When Nb$_3$V$_2$Mn$_7$ (space group R3m) is calculated with DFT-r2SCAN, the volume of the unit cell (hexagonal axes, 36 atoms) is 501.1 Å³ and the volume per atom is 13.92 Å³. When Heusler ScPd2In (space group Fm-3m) is calculated with DFT (LDA), the unit cell volume is 263.9 Å³ and the number of atoms in the cell is 16. We ran DFT-r2SCAN on KLuS$_2$ (space group R$\bar{3}$m) and found that its volume of the conventional unit cell (hexagonal axes) is 296.9 Å³, its number of formula units Z is 3 and its volume per atom is 24.74 Å³. When Bi12RhTa2ReO28 (space group P1) is calculated with DFT-HSE06, the unit-cell volume is 660.0 Å³ and the number of atoms in the cell is 44.